DFT results

- CaGaGe (space group P6_3/mmc): phonons alone in r²SCAN, at 300 K electron λ_mfp (300 K, r2SCAN, any SOC correction applied) 6.4 nm, resistivity due to phonon scattering at 300 K, calculated with the r2SCAN functional and any correction for spin-orbit interaction 110.72 uOhm cm
- TaW3 (space group Immm): the Boltzmann equation for a metal (on r²SCAN's electron-phonon coupling, with PBEsol's spin-orbit correction) electron λ_mfp (300 K, r2SCAN, any SOC correction applied) 25.6 nm, resistivity due to phonon scattering at 300 K, calculated with the r2SCAN functional and any correction for spin-orbit interaction 5.02 uOhm cm, r2SCAN resistivity of a square wire of width 8 nm at 300 K, including any spin-orbit correction 19.7 uOhm cm, τ_Drude (300 K, r2SCAN, SOC-corrected where applicable) 25.8 fs, maximum-to-minimum directional resistivity ratio from r2SCAN with any spin-orbit coupling correction 1.10, electrical resistivity due to phonon scattering at 300 K in the direction of highest conductivity (r²SCAN plus any spin-orbit coupling correction) 4.83 uOhm cm
- V2ZnC (space group P63/mmc): phonons alone in r²SCAN, at 300 K electron λ_mfp (300 K, r2SCAN, any SOC correction applied) 5.6 nm, resistivity due to electron-phonon scattering at 300 K 57.02 uOhm cm
- Zr3AlN (space group Cmcm): phonons alone in r²SCAN, at 300 K electron λ_mfp (300 K, r2SCAN, any SOC correction applied) 5.1 nm, resistivity due to phonon scattering at 300 K, calculated with the r2SCAN functional and any correction for spin-orbit interaction 31.80 uOhm cm
- La2Al17 (space group R-3m): phonons alone in r²SCAN, at 300 K electron λ_mfp (300 K, r2SCAN, any SOC correction applied) 5.4 nm, resistivity due to phonon scattering at 300 K, calculated with the r2SCAN functional and any correction for spin-orbit interaction 25.68 uOhm cm
- Ti2AlC MAX phase (space group P6_3/mmc): phonons alone in r²SCAN, at 300 K electron λ_mfp (300 K, r2SCAN, any SOC correction applied) 15.6 nm, resistivity due to electron-phonon scattering at 300 K 11.24 uOhm cm [experiment: resistivity = 40 μΩ cm (ceramic)]
- ScTi4C4O (space group P4/nmm): phonons alone in r²SCAN, at 300 K electron λ_mfp (300 K, r2SCAN, any SOC correction applied) 6.7 nm, resistivity due to electron-phonon scattering at 300 K 34.88 uOhm cm
- CaLaN4 (space group C2): phonons alone in r²SCAN, at 300 K electron λ_mfp (300 K, r2SCAN, any SOC correction applied) 5.2 nm, resistivity due to electron-phonon scattering at 300 K 23.47 uOhm cm
- LaPdCd2 (space group Cmcm): phonons alone in r²SCAN, at 300 K electron λ_mfp (300 K, r2SCAN, any SOC correction applied) 7.5 nm, resistivity due to phonon scattering at 300 K, calculated with the r2SCAN functional and any correction for spin-orbit interaction 31.28 uOhm cm
- MgRhIn (space group P-62m): phonons alone in r²SCAN, at 300 K electron λ_mfp (300 K, r2SCAN, any SOC correction applied) 10.9 nm, resistivity due to phonon scattering at 300 K, calculated with the r2SCAN functional and any correction for spin-orbit interaction 12.66 uOhm cm